First-principles data

Task: estimate the r2SCAN+rVV10 result for La<sub>2</sub>O<sub>2</sub>Te (101) (I4/mmm) covered by TaC (100) (Fm-3m).
Answer: minimum distance across the interface d<sub>min</sub> 1.95 Å and dipole-induced potential shift at the interface 1.51 eV